{"formula": "orthorhombic NbCoP", "sg": "Pnma", "xc": "r²SCAN", "energy above hull [meV/atom]": 0.0, "cohesive energy [eV/atom]": 5.73, "states at Fermi level [per eV per atom]": 0.44, "unenhanced Sommerfeld coefficient [mJ/(mol K²)]": 3.12, "density [g/cm³]": 7.99}
{"formula": "glassy Si0.72Ca0.28OxNy (N/(N+O) = 0.32)", "xc": "r2SCAN+rVV10", "remark": "a learned potential made the glass", "vibrational entropy at 300 K [k_B per atom]": 1.76, "zero-point energy [meV/atom]": 96.1}